Calculated properties

Within r²SCAN, Ir2Sn3 (C2/c) is found to have a formation enthalpy of -0.24 eV/atom.

Zn2SnO4 (Cmmm) (at 600 K) was studied in r²SCAN, where its frequency ω at which the normalized cumulative κ_L reaches 50% equals 70 cm-1 and its frequency ω at which the normalized cumulative κ_L reaches 90% equals 230 cm-1.

BaSr4In (P4/mmm) was studied in r²SCAN, where its nearest-neighbour bond length d(Sr–In) equals 3.52 Å, its nearest-neighbour spacing d(Sr–Sr) equals 3.98 Å and its nearest-neighbour spacing d(Ba–Ba) equals 4.10 Å.

Within r²SCAN, BaPtSi (P213) (remark: without LO-TO splitting) is found to have a highest optical phonon frequency at Γ of 354 cm-1.